At the r2SCAN+rVV10 level, Cs2ThBr6 (P-3m1) shows a calculated least direct gap with spin-orbit coupling of 4.29 eV.

According to r2SCAN+rVV10, UO2(C2O4)·3H2O (P21/c) has a calculated least direct gap with spin-orbit coupling of 2.25 eV.